YAuSi [P6_3/mmc] | OFR2 | unit cell volume (Z = 2) 121.3 Å³
Ti2TaO6 [P4_2/mnm] | r2SCAN meta-GGA | cell volume 197.6 Å³ | number of formula units Z 2 | volume per atom 10.98 Å³
MgSc2In [Fm-3m] | DFT-LDA | unit cell volume 332.6 Å³ | number of atoms in the cell 16 | volume per atom 20.79 Å³
Ta2W2Cu [C2/m] | DFT (PBEsol) | unit cell volume 158.3 Å³ | number of atoms in the cell 10
SrCo2GeO6 [P-1] | r²SCAN+U | unit cell volume 245.8 Å³ | number of formula units Z 2 | volume per atom 12.29 Å³
K2HgSnTe4 [I-42m] | r2SCAN meta-GGA | unit cell volume 563.3 Å³ | number of atoms in the cell 16
KPO3 [Pnma] | r2SCAN meta-GGA | volume of the unit cell (Z = 4) 322.8 Å³ | volume per atom 16.14 Å³
antiperovskite Sc3InC [Pm-3m] | DFT (PBE) | unit cell volume 94.61 Å³ | number of atoms in the cell 5 | volume per atom 18.92 Å³
B2 CuSc [Pm-3m] | MACE-MPA-0 (machine-learned potential) | volume of the unit cell 34.68 Å³ | number of formula units Z 1 | volume per atom 17.34 Å³
Sn2SSe3 [P3m1] | PBE+D3(BJ) | unit-cell volume 142.3 Å³ | number of atoms in the cell 6
ZnAl2Se4 (zinc aluminum selenide) [R-3m] | DFT-LDA | unit-cell volume (hexagonal axes, Z = 3) 478.0 Å³ | volume per atom 22.76 Å³
PtAl [P6_3/mmc] | LAK | volume of the conventional unit cell (4 atoms) 67.69 Å³ | volume per atom 16.92 Å³